{"formula": "Tl2SrO4", "sg": "Fd-3m, No. 227", "xc": "r²SCAN+rVV10", "crystallographic density Dx [g/cc]": 8.08, "energy relative to the most stable decomposition products [meV per atom]": 76, "cohesive energy of the solid [eV per atom]": 4.06}
{"formula": "GeS2", "sg": "P42/nmc", "xc": "DFT (PBE)", "crystallographic density Dx [g/cc]": 2.83, "energy relative to the most stable decomposition products [meV per atom]": 55, "cohesive energy of the solid [eV per atom]": 3.57, "lab value": "GeS2 (orthorhombic, Fdd2): density = 2.94 g/cm³ (single crystal); GeS2 (phase not stated): cohesive energy = 3.63 eV per atom (heats of formation)"}
{"formula": "LuCdAl", "sg": "Imma, No. 74", "xc": "r2SCAN meta-GGA", "crystallographic density Dx [g/cc]": 8.32, "cohesive energy of the solid [eV per atom]": 3.33, "N(EF) [per eV per atom]": 0.57}
{"formula": "KMgNiF7", "sg": "C2/m, No. 12", "xc": "r2SCAN meta-GGA", "crystallographic density Dx [g/cc]": 3.44, "energy relative to the most stable decomposition products [meV per atom]": 92, "cohesive energy of the solid [eV per atom]": 3.94}
{"formula": "Cs2Cu3SnF12", "sg": "R-3m, No. 166", "xc": "r2SCAN meta-GGA", "crystallographic density Dx [g/cc]": 4.48, "energy relative to the most stable decomposition products [meV per atom]": -1, "cohesive energy of the solid [eV per atom]": 3.92}
{"formula": "MgV2O3", "sg": "P-3m1", "xc": "r²SCAN+U", "crystallographic density Dx [g/cc]": 4.91}
{"formula": "Fe2Co4BeAs", "sg": "P4/mmm", "xc": "r2SCAN meta-GGA", "crystallographic density Dx [g/cc]": 8.25, "energy relative to the most stable decomposition products [meV per atom]": 47, "cohesive energy of the solid [eV per atom]": 4.52, "N(EF) [per eV per atom]": 0.18}
{"formula": "GdPd2Si2", "sg": "I4/mmm, No. 139", "xc": "r2SCAN meta-GGA", "crystallographic density Dx [g/cc]": 8.25, "energy relative to the most stable decomposition products [meV per atom]": -89, "cohesive energy of the solid [eV per atom]": 5.27, "N(EF) [per eV per atom]": 0.43}